Calculated properties

r²SCAN gives Ru4VNb5 (C2/m) a total magnetic moment of 0.00 μB per formula unit.
r²SCAN predicts that TiZn2ON2 (Cmc2_1) has a net moment per formula unit of 0.00 μB.
r²SCAN gives Mn2Ba2SbPF2 (P4mm) a net magnetic moment of 0.00 μB per formula unit.
GGA-PBE gives HfSc3 (P-6m2) a magnetic moment of 0.99 μB per formula unit.
r²SCAN predicts that Ga6Np (P4bm) has a magnetic moment per formula unit of 0.00 μB.
GGA-PBE gives VO2 (Pca2_1) a total spin moment of 1.00 μB per formula unit.
r2SCAN+rVV10 predicts that Be3MgSe3S (Pm) has a total spin moment per formula unit of 0.00 μB.
r2SCAN+rVV10 predicts that ZrNHCl2 (Pnma) has a total magnetic moment per formula unit of 0.00 μB.
GGA-PBEsol gives MnP2O6 (P-31m) (remark: another spin order may be lower) a total spin moment of 5.00 μB/formula unit.
revPBE predicts that monoclinic Ni3Ta has a magnetic moment of 0.00 μB/formula unit.
r2SCAN+U gives Hg2Co3O8 (P-1) a total magnetic moment per formula unit of 1.00 μB.
HSE gives BeZn3Te4 (I-42m) a magnetic moment per formula unit of 0.00 μB.
r2SCAN+rVV10 gives Be3P2 (P4_2/nmc) a net moment of 0.00 μB/formula unit.
AM05 predicts that ZrCuF6 (P-3) (remark: another spin order may be lower) has a net magnetic moment of 1.00 μB per formula unit.
PBE+U gives Pd9GdP5 (P6_3/mmc) (remark: another spin order may be lower) a magnetic moment of 7.29 μB/formula unit.
rVV10 predicts that V3ScO4Br4 (Fmm2) (remark: another spin order may be lower) has a net magnetisation of 6.0 μB per formula unit.
r²SCAN predicts that Fe4MoV5 (P4/mmm) has a magnetic moment per formula unit of 3.03 μB.
r²SCAN predicts that PdCo3 (Pm-3m) has a magnetic moment per formula unit of 6.06 μB.
rMS-RPBEl predicts that AuCoF6 (P-1) (remark: other calculations of this phase find no net moment) has a net magnetic moment of 4.0 μB/formula unit.
PBE+U predicts that MnLi6Cl8 (Fm-3m) (remark: other calculations of this phase find no net moment) has a total magnetic moment of 5.00 μB/formula unit.
WC predicts that NiPtFeTi (P4mm) (remark: another spin order may be lower) has a total magnetic moment of 2.73 μB per formula unit.
GGA-PBEsol gives M-type hexaferrite Fe12PbO19 a total spin moment of 17.99 μB/formula unit.
r2SCAN+rVV10 gives KCaCl3 (R3c) a net moment m per formula unit of 0.00 μ_B.
r²SCAN predicts that CuZr4Ge (I422) has a net magnetic moment of 0.00 μB per formula unit.